Na4SrP2 (R-3m) / G0W0 from r2SCAN (with r2SCAN's spin-orbit coupling added) / calculated lowest direct energy gap at the G0W0 level including spin–orbit interaction 1.99 eV / calculated minimum direct gap minus fundamental gap from G0W0 with spin-orbit coupling 0.00 eV
Tl4Nb2O7 (P-3m1) / G0W0 from r2SCAN (with r2SCAN's spin-orbit coupling added) / calculated lowest direct energy gap at the G0W0 level including spin–orbit interaction 4.29 eV / calculated minimum direct gap minus fundamental gap from G0W0 with spin-orbit coupling 0.42 eV
K2SiTe3 (P-1) / G0W0 from r2SCAN (with r2SCAN's spin-orbit coupling added) / calculated lowest direct energy gap at the G0W0 level including spin–orbit interaction 2.75 eV / calculated minimum direct gap minus fundamental gap from G0W0 with spin-orbit coupling 0.12 eV
Ga3O3(BO3) (P6_3/m) / G0W0 from r2SCAN (with r2SCAN's spin-orbit coupling added) / calculated lowest direct energy gap at the G0W0 level including spin–orbit interaction 6.23 eV / calculated minimum direct gap minus fundamental gap from G0W0 with spin-orbit coupling 0.25 eV
Tl2BeF4 (P3) / G0W0 from r2SCAN (with r2SCAN's spin-orbit coupling added) / calculated lowest direct energy gap at the G0W0 level including spin–orbit interaction 6.25 eV / calculated minimum direct gap minus fundamental gap from G0W0 with spin-orbit coupling 1.04 eV